Calculated properties

Within r2SCAN, Fe<sub>3</sub>RhAs<sub>8</sub> (space group P2/m) is found to have a saturation magnetization of 0.022 T and a spin polarisation at the Fermi level of -10 %. Within r2SCAN, Bi5Al2O12 (space group C2/m) is found to have a volume of 13.2 Å^3/atom. Within r2SCAN, Hf<sub>3</sub>Zr<sub>2</sub>Sn<sub>2</sub> (space group C2/m) is found to have a density of states at the Fermi level of 0.72 per eV per atom. Within HSE06 with spin–orbit coupling, p-type carriers in Rb<sub>2</sub>SrCr<sub>2</sub>O<sub>8</sub> (space group R-3m) is found to have a maximum PF/τ at 300 K of 11 ×10¹⁰ W/(m K² s), a maximum PF/τ at 600 K of 19 ×10¹⁰ W/(m K² s) and a maximum PF/τ at 900 K of 20 ×10¹⁰ W/(m K² s). Th<sub>3</sub>S<sub>3</sub>H<sub>3</sub>IBr<sub>2</sub> (space group Cm) was studied in MS0 (remark: doubtful: it includes the strain energy of another functional's geometry), where its formation enthalpy equals -1.56 eV per atom. Within r2SCAN, Ba3CaSn2 (space group Ibam) is found to have a n(Ba 5p) per atom summed over filled states of 6.0, a Ba 5p-band center vs. VBM (occupied states) of -14.32 eV, a n(Sn 5s) per atom summed over filled states of 1.7, a Sn 5s-band center vs. VBM (occupied states) of -6.44 eV, a n(Sn 5p) per atom summed over filled states of 4.4 and a Sn 5p-band center vs. VBM (occupied states) of -1.02 eV. Within DD-RSH-CAM, the point defect H<sub>i</sub> in CaZr(SO<sub>4</sub>)<sub>3</sub> (space group R3c) is found to have a (+1/-1) CTL above the VBM of 6.54 eV and a (+1/-1) CTL below the CBM of 2.55 eV. Within r2SCAN, NaYbSiO<sub>4</sub> (space group Pnma) (300 K) is found to have a single-grain lattice thermal conductivity κ<sub>l</sub> (a axis, 100 nm grain) of 2.9 W/m-K, a grain-interior phonon thermal conductivity parallel to b at 100 nm grain size of 4.3 W/m-K and an intragranular κ<sub>lat</sub> along the c axis (grain size 100 nm) of 3.3 W/m-K. Within r2SCAN, NbNi<sub>15</sub>Si<sub>4</sub> (space group P4/mmm) is found to have a density of states at the Fermi level of 0.21 per eV per atom. Mn<sub>4</sub>Co<sub>5</sub>Ga (102) (space group P4/mmm) was studied in r2SCAN, where its surface energy per unit area equals 2.18 J/m². Within rVV10, Cu2ZrO3 (space group P21/m) is found to have a lowest zone-centre optic mode frequency (negative when imaginary) of -79.33 cm-1. NiV<sub>2</sub>O<sub>6</sub> (space group C2/m) was studied in r²SCAN+U, where its mean phonon frequency ⟨ω⟩ for Ni atoms equals 189 cm-1, its mean phonon frequency ⟨ω⟩ for V atoms equals 384 cm-1 and its mean phonon frequency ⟨ω⟩ for O atoms equals 450 cm-1. TaSiAs (001) (space group P4/nmm) was studied in r2SCAN, where its electron work function equals 5.21 eV. AgTeO<sub>3</sub> (space group P2<sub>1</sub>/c) was studied in r2SCAN, where its valence-band separation E<sub>v1</sub> − E<sub>v2</sub> equals 0.00 eV. ErHo$_{2}$K$_{3}$Se$_{6}$ (space group C2/m) was studied in r²SCAN+rVV10, where its valence-band separation E<sub>v1</sub> − E<sub>v2</sub> equals 0.00 eV. Mobile electrons in ordered Mg<sub>0.75</sub>Hg<sub>0.25</sub>Te (space group P-43m) was studied in HSE06 with spin–orbit coupling, where its thermoelectric power (TEP) at 300 K with doping of 1e+18 per cubic centimetre equals -286 μV K⁻¹, its thermoelectric power (TEP) at 300 K with doping of 1e+19 per cubic centimetre equals -133 μV K⁻¹ and its thermoelectric power (TEP) at 300 K with doping of 1e+20 per cubic centimetre equals -42 μV K⁻¹. Within HSE06, Si<sub>3</sub>Ge<sub>2</sub>Sn (space group Pm) is found to have a computed largest eigenvalue gap in the neighborhood of the Fermi level of 0.650 eV and a computed E<sub>LUMO</sub> − E<sub>HOMO</sub> of 0.650 eV. CuZnAs<sub>2</sub>O<sub>7</sub> (space group P2<sub>1</sub>/c) was studied in r²SCAN+U, where its formation enthalpy equals -1.39 eV per atom. Within r²SCAN+U, Cu<sub>2</sub>NiMn<sub>3</sub>O<sub>8</sub> (space group R-3m) is found to have a vib. free energy (50 K) of 66 meV per atom, a vib. free energy (100 K) of 64 meV per atom, a vib. free energy (200 K) of 57 meV per atom, a vib. free energy (298 K) of 42 meV per atom, a vib. free energy (600 K) of -40 meV per atom and a vib. free energy (1000 K) of -205 meV per atom. FeNiAs (space group P4/nmm) was studied in r2SCAN, where its N_3d(E<sub>F</sub>) of Fe in states/(eV·Fe atom) equals 0.72, its N_3d(E<sub>F</sub>) of Ni in states/(eV·Ni atom) equals 0.79, its N_4s(E<sub>F</sub>) of As in states/(eV·As atom) equals 0.049 and its N_4p(E<sub>F</sub>) of As in states/(eV·As atom) equals 0.37. Within r²SCAN+U and HSE06, ZnMnIn<sub>2</sub>O<sub>6</sub> (space group R3) is found to have a static k value of 15.7. Within r²SCAN+U+rVV10, Cs<sub>3</sub>MnBr<sub>5</sub> (space group I4/mcm) is found to have an effective DOS N<sub>v</sub> (T = 300 K) of 2.5e+20 cm⁻³, a splitting between the top valence band and the next same-spin band of 0.00 eV and an E<sub>VBM</sub> − E<sub>VBM</sub>(opposite spin) of 0.06 eV. Within r2SCAN, amorphous Al<sub>27.7</sub>Mg<sub>10.3</sub>Na<sub>6.7</sub>O<sub>55.3</sub> (remark: a learned potential made the glass) is found to have a low-frequency dielectric constant of 7.744. ZrV<sub>2</sub>O<sub>6</sub> (space group I4/mmm) was studied in r²SCAN+U, where its formation enthalpy equals -2.77 eV per atom. TlInPaBr<sub>6</sub> (space group P-31c) was studied in r²SCAN+rVV10, where its EFG V<sub>zz</sub> (Tl) equals 5.08 ×10²¹ V/m², its electric field gradient asymmetry η at the thallium nucleus equals 0.00, its EFG V<sub>zz</sub> (In) equals 1.72 ×10²¹ V/m², its electric field gradient asymmetry η at the indium nucleus equals 0.00, its unsigned quadrupole coupling constant (QCC) of In equals 32.2 MHz and its maximum indium nuclear quadrupole resonance (NQR) frequency equals 5.36 MHz. Within r²SCAN with HSE06 band edges, a film of Sc<sub>3</sub>Ti on amorphous HfO<sub>2</sub> (remark: a learned potential made the glass; doubtful) is found to have a p-type SBH of 4.57 eV. Co$_{6}$Ge$_{6}$Tb (space group P6/mmm, no. 191) was studied in r2SCAN, where its N_5d(E<sub>F</sub>) of Tb in states/(eV·Tb atom) equals 0.17, its N_3d(E<sub>F</sub>) of Co in states/(eV·Co atom) equals 0.36, its N_4s(E<sub>F</sub>) of Ge in states/(eV·Ge atom) equals 0.009 and its N_4p(E<sub>F</sub>) of Ge in states/(eV·Ge atom) equals 0.095. Within r2SCAN, the Sr<sub>Zr</sub>-C<sub>O</sub> complex in monoclinic ZrO<sub>2</sub> (remark: C_O–Sr_Zr(+4) is lower with its parts further apart; the host may rearrange around C_O–Sr_Zr(+4); C_O–Sr_Zr(+4) may not be converged; C_O(+6) may not be converged) is found to have a binding energy of the complex ((C<sub>O</sub>–Sr<sub>Zr</sub>)<sup>••••</sup> from C<sub>O</sub><sup>••••••</sup> + Sr<sub>Zr</sub>′′, positive if bound) of 2.82 eV. Ce<sub>2</sub>NpO<sub>6</sub> (space group P-3m1) was studied in r²SCAN+U, where its energy above the convex hull equals 0.0 meV per atom and its density equals 8.44 g/cm^3. Within HSE06, Rb<sub>2</sub>PdIBr<sub>3</sub> (space group Amm2) is found to have a computed direct band gap of 2.16 eV, a computed SOC-corrected band gap of 2.01 eV and a computed direct gap E<sub>g</sub>,dir with spin-orbit coupling included of 2.07 eV. La<sub>2</sub>MgPt<sub>4</sub>Sb<sub>3</sub> (space group P-4m2) was studied in r2SCAN, where its unscreened Drude ħω_p equals 3.74 eV, its smallest principal Drude plasma energy ħω_p equals 3.39 eV, its first (lowest) plasmon energy equals 13.50 eV, its α<sub>s</sub> (opaque sample) equals 49 %, its visible light transmission (VLT) through a 10 nm film equals 33 % and its energy width ΔE of the hyperbolic window equals 0.00 eV. Within r²SCAN with spin–orbit coupling, p-type carriers in Y<sub>6</sub>SeO<sub>12</sub> (space group R-3) is found to have a maximum PF/τ at 300 K of 15 ×10¹⁰ W/(m K² s), a maximum PF/τ at 600 K of 18 ×10¹⁰ W/(m K² s) and a maximum PF/τ at 900 K of 17 ×10¹⁰ W/(m K² s).